r²SCAN+U gives NaCu2ScF8 in C2/m (remark: the magnetic order is undecided) a total magnetic moment per formula unit of 0.00 μB.
r²SCAN+rVV10 predicts that Ge3S4F4 in P-4 has a total magnetic moment of 0.00 μB/formula unit.
vdW-DF predicts that GeCr2SiTe6 in R3 (remark: another spin order may be lower) has a total spin moment per formula unit of 6.0 μB.
r²SCAN+rVV10 predicts that rhombohedral AgBiSe2 in R-3m has a magnetic moment per formula unit of 0.00 μB.